Computed values

## Sr<sub>2</sub>PbZrO<sub>6</sub> (space group Fm-3m, #225)
PBE results
cell volume V: 606.2 Å³
number of atoms in the cell: 40

## Ge<sub>5</sub>Sn<sub>3</sub> (space group R3m, #160)
SevenNet-l3i5 (machine-learned potential) results
unit cell volume (hexagonal axes): 667.0 Å³
number of formula units Z: 3